Calculated properties

compound	symmetry	system	theory	remark	result
zircon-type CaCrO4(100) deposited on monoclinic V2O5(001)	-	-	r²SCAN+rVV10	-	work of separation 0.360 J/m2; minimum interfacial distance 2.55 Å; interface dipole Δ 0.422 eV
Pb3O4 (red lead)	No. 135	(1 1 0)-oriented surface, outermost layer Pb, subsurface O	r2SCAN	-	surface energy per unit area 0.29 J/m2
Fe2IrGe	F-43m	-	r2SCAN	-	magnetization 1.26 T; spin polarization at EF -22 %
CuPdF4	Pnc2	-	r²SCAN+U	-	Cu–F nearest-neighbor distance 1.92 Å; Pd–F nearest-neighbor distance 2.15 Å
Mg2Al4Si5O18	No. 1	-	r2SCAN	-	energy spacing of the two uppermost valence bands 0.17 eV
ZnTa2N4	No. 227	conduction-band electrons	r²SCAN with spin–orbit coupling	The undoped crystal's own electrons and holes change the coefficient by 10 μV/K or more up to 10¹⁸ per cm³ at 600 K and up to 10¹⁹ at 900 K, and the second set's often at heavier doping and lower temperature too. Those values hang on the gap, and on giving electrons and holes the same relaxation time. r2SCAN usually makes a gap too narrow. HSE06 gives these bands a gap of 1.10 eV	thermoelectric power (TEP) at 900 K with doping of 1e+18 per cubic centimetre -227 μV/K; thermoelectric power (TEP) at 900 K with doping of 1e+19 per cubic centimetre -305 μV/K; thermoelectric power (TEP) at 900 K with doping of 1e+20 per cubic centimetre -154 μV/K
CrTa2F12	No. 2	-	r²SCAN with spin–orbit coupling	-	Cr orbital moment for magnetization along [1 −0.63 0.43] -0.040 μ_B
HfMo3S5Te3	No. 156	-	rMGGAC	-	total magnetic moment per atom 0.05 μ_B/atom
HfSnO4	I41md	electrons	HSE06 with spin–orbit coupling	-	peak relaxation-time-normalized power factor at 300 K 2.5 ×10¹⁰ W/(m K² s); peak relaxation-time-normalized power factor at 600 K 6.8 ×10¹⁰ W/(m K² s); peak relaxation-time-normalized power factor at 900 K 12 ×10¹⁰ W/(m K² s)
CuMnAsS4	No. 74	-	r2SCAN	-	rms vibrational amplitude of Cu in the a direction at 298 K 0.105 Å; Cu rms displacement from equilibrium along b, ⟨u_b²⟩^(1/2), at 298 K 0.109 Å; r.m.s. amplitude of thermal vibration of Cu along the c-axis at T = 298 K 0.104 Å; rms vibrational amplitude of Mn in the a direction at 298 K 0.089 Å; Mn rms displacement from equilibrium along b, ⟨u_b²⟩^(1/2), at 298 K 0.085 Å; r.m.s. amplitude of thermal vibration of Mn along the c-axis at T = 298 K 0.081 Å
NbSbO4	Pna21	-	r²SCANh	-	total magnetic moment per atom 0.00 μ_B/atom
U2Ru3Si5	C2/c	-	r2SCAN	-	theoretical density 9.30 g cm⁻³